Computed values

## monoclinic Ba₂Bi₂OSe₄ (space group P2₁/m, monoclinic)
r2SCAN results
conventional cell volume (Z = 2): 569.2 Å³

## monoclinic CaMnHf₂Se₆ (space group C2/m, monoclinic)
r2SCAN results
unit cell volume: 1573 Å³
number of atoms in the cell: 60

## Rb5PH2 (space group P4/mmm)
PET-OMat-S+D3(BJ) (machine-learned potential) results
unit cell volume: 297.6 Å³
number of atoms in the cell: 8

## AuCd-type MoPt
r2SCAN results
cell volume V: 60.48 Å³
number of atoms in the cell: 4
volume per atom: 15.12 Å³

## Mg6Pd2AlGa (space group Pmm2)
HSE12s results
unit-cell volume: 192.4 Å³
number of atoms in the cell: 10

## cubic Sr₂HoSbO₆ (space group Fm3̄m, cubic)
r2SCAN results
volume of the conventional unit cell: 568.8 Å³
number of atoms in the cell: 40
volume per atom: 14.22 Å³

## tetragonal Al₂SiSe (space group I4̄2d, tetragonal)
HSE06+D3 results
unit-cell volume: 361.4 Å³
number of atoms in the cell: 16

## hexagonal titanium(III) nitride (space group P6₃/mmc, hexagonal)
PBEsol results
cell volume V: 38.56 Å³
number of atoms in the cell: 4
volume per atom: 9.640 Å³

## ZrTe3Se (space group Ama2)
HSE06 results
volume of the unit cell: 602.7 Å³
number of formula units Z: 4

## matlockite-type lead bromide fluoride
PBEsol, at 300 K with vibrations, on the crystal relaxed again in that results
volume of the conventional unit cell (6 atoms): 133.9 Å³

## orthorhombic IrPdO₄ (space group Cmmm, orthorhombic)
SevenNet-0 (machine-learned potential) results
cell volume: 134.1 Å³
number of formula units Z: 2

## Ba4CaZn (space group P4/mmm)
AM05 results
unit-cell volume (6 atoms): 253.7 Å³
volume per atom: 42.28 Å³

## trigonal InGaAlAs₃ (space group P3m1, trigonal)
SevenNet-0 (machine-learned potential) results
cell volume (6 atoms): 153.4 Å³

## rhombohedral InPF₆ (space group R3̄m, rhombohedral)
r2SCAN results
cell volume V (hexagonal axes, Z = 3): 360.2 Å³
volume per atom: 15.01 Å³

## tetragonal Li₂HgO₂ (space group I4/mmm, tetragonal)
r2SCAN results
volume of the unit cell (10 atoms): 139.7 Å³
volume per atom: 13.97 Å³

## In8Ga7Al16RhO48 (space group P2)
HSE06 results
volume of the conventional unit cell: 926.4 Å³
number of formula units Z: 1

## Sr2Ca3Bi4 (space group P21/c)
r2SCAN+rVV10 results
cell volume (18 atoms): 604.1 Å³

## monoclinic Al₂TeS₂ (space group Cc, monoclinic)
LDA results
conventional cell volume (20 atoms): 466.5 Å³
volume per atom: 23.32 Å³

## monoclinic La₈Pt₂Se₂Te₃S (space group C2/m, monoclinic)
PET-MAD-S 1.6 (machine-learned potential) results
cell volume V: 968.7 Å³
number of formula units Z: 2
volume per atom: 30.27 Å³

## ZrPd2In (space group Fm-3m)
WC results
cell volume (16 atoms): 279.6 Å³
volume per atom: 17.48 Å³

## fluorite-type lutetium dihydride (space group Fm3̄m, cubic)
r2SCAN results
volume of the unit cell (12 atoms): 124.4 Å³

## HgTaS2 (space group P-6m2)
HSE06 results
cell volume V (Z = 1): 91.84 Å³

## Pd2In3 (space group P-3m1)
r2SCAN results
volume of the conventional unit cell: 99.80 Å³
number of atoms in the cell: 5

## monoclinic tricalcium dinitride (space group C2/m, monoclinic)
r2SCAN+D4 results
volume of the conventional unit cell: 509.3 Å³
number of atoms in the cell: 30